DFT results

triclinic Ni7 Pt5 [No. 1]
functional: DFT-r2SCAN
electrons per atom (filled shells, Ni 3d): 8.7
band centre from the Fermi level (filled shells, Ni 3d): -2.19 eV
electrons per atom (filled shells, Pt 5d): 9.0
band centre from the Fermi level (filled shells, Pt 5d): -3.78 eV

orthorhombic B2 Ca1 Rh2 [No. 70], electron carriers
functional: HSE06 with spin–orbit coupling
Seebeck coefficient at 900 K (doping 1e+18 per cm³): 13 μV/K
Seebeck coefficient at 900 K (doping 1e+19 per cm³): 13 μV/K
Seebeck coefficient at 900 K (doping 1e+20 per cm³): 11 μV/K
Seebeck coefficient at 900 K (doping 1e+21 per cm³): -9 μV/K